Calculated properties

Q: What does DFT-r2SCAN give for Au6GaGe [P-1]?
A: The ρ is 15.4 g/cm3.

Task: estimate the DFT-r2SCAN result for HfWO4 [P-1].
Answer: ρ 10.20 g/cm3, energy relative to competing phases 109 meV per atom and cohesive energy of the solid 7.12 eV per atom

Task: estimate the r2SCAN+rVV10 result for melt-quenched amorphous Ge18Sb29Te22S31 (remark: a learned potential made the glass).
Answer: mass density 4.777 g/cm3, Young's modulus 22.235 GPa, average coordination number 2.697, avg. bond length 2.593 Å and formation energy per atom (E_form) -0.089 eV per atom

Task: estimate the DFT-r2SCAN result for CuPo [P-3m1].
Answer: ρ 8.58 g/cm3, cohesive energy of the solid 2.98 eV per atom and DOS(E_F) 0.438 per eV per atom

Q: What does r2SCAN+rVV10 give for Zn3O2Se [P21]?
A: The ρ is 5.59 g/cm3, the energy relative to competing phases is 49 meV per atom and the cohesive energy of the solid is 3.58 eV per atom.

Task: estimate the r2SCAN+rVV10 result for amorphous Nb63La37 oxide (remark: a learned potential made the glass).
Answer: mass density 5.265 g/cm3, Young's modulus 74.171 GPa, mean cation coordination number 6.333, avg. bond length 2.207 Å and formation energy per atom (E_form) -3.222 eV per atom

Q: What does r2SCAN+rVV10 give for melt-quenched amorphous Si0.89Al0.11O0.669N0.851 (remark: a learned potential made the glass)?
A: The mass density is 2.861 g/cm3, the Young's modulus is 180 GPa, the mean cation coordination number is 4.01, the avg. bond length is 1.716 Å and the formation energy per atom (E_form) is -1.83 eV per atom.

Task: estimate the DFT-r2SCAN result for Li2MgSiO4 [Pc].
Answer: ρ 2.64 g/cm3, energy relative to competing phases -23 meV per atom and cohesive energy of the solid 5.43 eV per atom

Task: estimate the DFT-PBEsol result for Cr2Mn4Al3 [P-3m1].
Answer: ρ 6.497 g/cm3, mean NN distance 2.332 Å, unit-cell parameter a 4.045 Å, c-axis lattice parameter 7.299 Å and mean bond length between the Cr site and its 14 nearest neighbours 2.630 Å

Q: What does DFT-r2SCAN give for Cs2NaAcF6 [Fm-3m]?
A: The ρ is 5.06 g/cm3, the energy relative to competing phases is 60 meV per atom and the cohesive energy of the solid is 4.64 eV per atom.

Task: estimate the DFT-r2SCAN result for D022 NbPd3.
Answer: ρ 11.21 g/cm3, energy relative to competing phases -41 meV per atom, cohesive energy of the solid 5.12 eV per atom and DOS(E_F) 0.46 per eV per atom

Task: estimate the r2SCAN+U result for NaMnInF6 [P42nm].
Answer: ρ 4.10 g/cm3 and energy relative to competing phases -6 meV per atom

Task: estimate the DFT-r2SCAN result for CaPtGe [P213].
Answer: ρ 7.598 g/cm3, mean NN distance 2.644 Å, unit-cell parameter a 6.456 Å and average distance between Ge and its 3 nearest neighbours 2.379 Å

Task: estimate the r2SCAN+rVV10 result for SiSe3 [Cc].
Answer: ρ 4.02 g/cm3, energy relative to competing phases 31 meV per atom and cohesive energy of the solid 3.58 eV per atom

Task: estimate the DFT-r2SCAN result for GaAl3As4 [P3m1].
Answer: ρ 4.089 g/cm3, mean NN distance 2.455 Å, unit-cell parameter a 4.003 Å, c-axis lattice parameter 13.18 Å and mean bond length between the Ga site and its 4 nearest neighbours 2.459 Å

Q: What does DFT-r2SCAN give for La3MnWO6S3 [P63/m]?
A: The ρ is 6.53 g/cm3.

Task: estimate the DFT-r2SCAN result for LaRu3RhAs12 [R-3].
Answer: ρ 7.68 g/cm3 and cohesive energy of the solid 4.30 eV per atom

Task: estimate the DFT-r2SCAN result for amorphous Co63B27W10 (remark: a learned potential made the glass).
Answer: mass density 9.894 g/cm3, average coordination number 12.02, avg. bond length 2.408 Å and formation energy per atom (E_form) 0.035 eV per atom

Task: estimate the r2SCAN+rVV10 result for CaHgSe2 [Pmn21].
Answer: ρ 5.22 g/cm3, energy relative to competing phases 212 meV per atom and cohesive energy of the solid 3.17 eV per atom

Q: What does DFT-r2SCAN give for TaSiN3 [C2/m]?
A: The ρ is 7.73 g/cm3, the energy relative to competing phases is 144 meV per atom and the cohesive energy of the solid is 6.53 eV per atom.

Q: What does DFT-PBEsol give for CoCu [C2]?
A: The ρ is 9.350 g/cm3, the mean NN distance is 2.437 Å, the unit-cell parameter a is 8.635 Å, the unit cell dimension b is 4.951 Å, the c-axis lattice parameter is 4.339 Å and the lattice angle β of the conventional cell is 110.3 °.

Q: What does DFT-r2SCAN give for a-Co55Ta10Si19B16 (remark: a learned potential made the glass)?
A: The mass density is 8.942 g/cm3 and the formation energy per atom (E_form) is -0.165 eV per atom.

Task: estimate the DFT-HSE06 result for CdAt2 [I-42d].
Answer: ρ 6.027 g/cm3, mean NN distance 2.905 Å, unit-cell parameter a 6.851 Å, c-axis lattice parameter 12.50 Å and average distance between Cd and its 4 nearest neighbours 2.905 Å

Task: estimate the r2SCAN+rVV10 result for melt-quenched amorphous Ge5Te14S81 (remark: a learned potential made the glass).
Answer: mass density 2.799 g/cm3, Young's modulus 10.740 GPa, average coordination number 2.124, avg. bond length 2.217 Å and formation energy per atom (E_form) 0.061 eV per atom

Q: What does DFT-r2SCAN give for InZrTaN4 [C2/m]?
A: The ρ is 7.96 g/cm3 and the cohesive energy of the solid is 6.14 eV per atom.

In experiments on Y2S3 (P21/m), the density is 3.82 g/cm³.
Task: estimate the DFT-PBEsol result for Y2S3 [P-3m1].
Answer: ρ 4.035 g/cm3, mean NN distance 2.699 Å, unit-cell parameter a 4.298 Å, c-axis lattice parameter 7.047 Å and average S-site bond length (first coordination sphere) 2.814 Å

Task: estimate the DFT-r2SCAN result for CuZrSn [P63mc].
Answer: ρ 8.063 g/cm3, mean NN distance 2.690 Å, unit-cell parameter a 4.451 Å, c-axis lattice parameter 6.565 Å and mean bond length between the Zr site and its 14 nearest neighbours 3.091 Å

Q: What does DFT-r2SCAN give for ScSi2O6 [P-1]?
A: The ρ is 2.99 g/cm3, the energy relative to competing phases is 41 meV per atom and the cohesive energy of the solid is 6.45 eV per atom.

Q: What does DFT-r2SCAN give for Sc2TiPt3 [Immm]?
A: The ρ is 11.40 g/cm3, the energy relative to competing phases is -11 meV per atom, the cohesive energy of the solid is 6.18 eV per atom and the DOS(E_F) is 0.48 per eV per atom.

Q: What does DFT-r2SCAN give for Y2MoN4 [I4/mmm]?
A: The ρ is 6.03 g/cm3, the energy relative to competing phases is 176 meV per atom, the cohesive energy of the solid is 5.90 eV per atom and the DOS(E_F) is 0.12 per eV per atom.

Q: What does DFT-r2SCAN give for amorphous Fe57Co21Ta12Cr10 (remark: a learned potential made the glass)?
A: The mass density is 9.37 g/cm3.

Task: estimate the DFT-r2SCAN result for MgHg7SSe7 [P3m1].
Answer: ρ 7.275 g/cm3, mean NN distance 2.638 Å, unit-cell parameter a 4.331 Å and mean bond length between the Hg site and its 4 nearest neighbours 2.661 Å